DFT results

DFT-r2SCAN run on Ti2Ni3Be (P63/mmc) finished: volume = 12 Å³ per atom